Calculated properties

With r2SCAN+rVV10, we obtain for C$_2$H$_9$Ag$_2$N$_2$S$_3$Sb (Pc, monoclinic) an elastic constant C$_{46}$ of -2.9 GPa.
With DFT-r2SCAN, we obtain for Sr$_6$ZnIn$_5$ (Cmmm, orthorhombic) an elastic constant C$_{44}$ of 30.0 GPa, an elastic constant C$_{55}$ of 30.9 GPa and an elastic constant C$_{66}$ of 7.9 GPa.
Calculations on BaW$_2$O$_6$ (C2/m, monoclinic) with r2SCAN+U yield an elastic constant C$_{11}$ of 168 GPa, an elastic constant C$_{12}$ of 114 GPa, an elastic constant C$_{13}$ of 48.9 GPa, an elastic constant C$_{22}$ of 184 GPa, an elastic constant C$_{23}$ of 55.9 GPa and an elastic constant C$_{33}$ of 98.5 GPa.
Calculations on ScMgZn$_4$ (P6/mmm, hexagonal) with DFT-r2SCAN yield an elastic constant C$_{11}$ of 166 GPa, an elastic constant C$_{12}$ of 47.4 GPa, an elastic constant C$_{13}$ of 27.5 GPa, an elastic constant C$_{33}$ of 120 GPa and an elastic constant C$_{44}$ of 31.0 GPa.
Calculations on Y$_2$ScRhAl$_3$Ge$_2$ (Amm2, orthorhombic) with DFT-r2SCAN yield an elastic constant C$_{11}$ of 202 GPa, an elastic constant C$_{12}$ of 71.8 GPa, an elastic constant C$_{13}$ of 62.9 GPa, an elastic constant C$_{22}$ of 168 GPa, an elastic constant C$_{23}$ of 54.9 GPa and an elastic constant C$_{33}$ of 188 GPa.
With DFT-r2SCAN, we obtain for Sc$_3$CuSn$_3$ (C2/m, monoclinic) an elastic constant C$_{44}$ of 58.9 GPa, an elastic constant C$_{55}$ of 22.0 GPa, an elastic constant C$_{66}$ of 36.8 GPa and an elastic constant C$_{15}$ of -4.1 GPa.
Calculations on Ag8ZnAl2 (C2/m) with DFT-r2SCAN yield an elastic constant C$_{11}$ of 163 GPa, an elastic constant C$_{12}$ of 95.8 GPa, an elastic constant C$_{13}$ of 63.4 GPa, an elastic constant C$_{22}$ of 131 GPa, an elastic constant C$_{23}$ of 92.7 GPa and an elastic constant C$_{33}$ of 168 GPa.
With DFT-r2SCAN, we obtain for Ca$_2$MgAsP (Cmc2$_1$, orthorhombic) an elastic constant C$_{11}$ of 118 GPa, an elastic constant C$_{12}$ of 32.7 GPa, an elastic constant C$_{13}$ of 28.9 GPa, an elastic constant C$_{22}$ of 91.3 GPa, an elastic constant C$_{23}$ of 34.5 GPa and an elastic constant C$_{33}$ of 56.8 GPa.
With DFT-r2SCAN, we obtain for TaNbNiP (P21/m) an elastic constant C$_{44}$ of 159 GPa, an elastic constant C$_{55}$ of 122 GPa, an elastic constant C$_{66}$ of 131 GPa, an elastic constant C$_{15}$ of -7.6 GPa, an elastic constant C$_{25}$ of -6.4 GPa and an elastic constant C$_{35}$ of 29.1 GPa.
With DFT-r2SCAN, we obtain for Zr$_5$Ir (C2/m, monoclinic) an elastic constant C$_{11}$ of 184 GPa, an elastic constant C$_{12}$ of 88.3 GPa, an elastic constant C$_{13}$ of 64.2 GPa, an elastic constant C$_{22}$ of 159 GPa, an elastic constant C$_{23}$ of 76.6 GPa and an elastic constant C$_{33}$ of 155 GPa.
Calculations on W2CoNiP4 (P-3m1) with DFT-r2SCAN yield an elastic constant C$_{11}$ of 361 GPa, an elastic constant C$_{12}$ of 138 GPa, an elastic constant C$_{13}$ of 138 GPa, an elastic constant C$_{33}$ of 410 GPa, an elastic constant C$_{44}$ of 163 GPa and an elastic constant C$_{14}$ of -1.4 GPa.
With r2SCAN+rVV10, we obtain for Ba6PdP (C2/m) an elastic constant C$_{44}$ of 5.1 GPa, an elastic constant C$_{55}$ of 10.1 GPa, an elastic constant C$_{66}$ of 6.0 GPa, an elastic constant C$_{15}$ of -1.8 GPa, an elastic constant C$_{25}$ of 0.0 GPa and an elastic constant C$_{35}$ of -0.8 GPa.
Calculations on SmPtGe (Pnma, orthorhombic) with DFT-r2SCAN yield an elastic constant C$_{11}$ of 170 GPa, an elastic constant C$_{12}$ of 68.8 GPa, an elastic constant C$_{13}$ of 81.7 GPa, an elastic constant C$_{22}$ of 223 GPa, an elastic constant C$_{23}$ of 117 GPa and an elastic constant C$_{33}$ of 199 GPa.
Calculations on CaNi$_2$Fe(PO$_4$)$_3$ (Imma, orthorhombic) with r2SCAN+U yield an elastic constant C$_{11}$ of 233 GPa, an elastic constant C$_{12}$ of 72.3 GPa, an elastic constant C$_{13}$ of 76.9 GPa, an elastic constant C$_{22}$ of 233 GPa, an elastic constant C$_{23}$ of 63.7 GPa and an elastic constant C$_{33}$ of 206 GPa.
Calculations on Cr$_2$Rh$_2$C (R$\bar{3}$m, rhombohedral) with DFT-r2SCAN yield an elastic constant C$_{11}$ of 439 GPa, an elastic constant C$_{12}$ of 106 GPa, an elastic constant C$_{13}$ of 131 GPa, an elastic constant C$_{33}$ of 494 GPa, an elastic constant C$_{44}$ of 118 GPa and an elastic constant C$_{14}$ of 14.9 GPa.
With r2SCAN+U, we obtain for CuFe(PO4)2 (R3) an elastic constant C$_{15}$ of 0.6 GPa.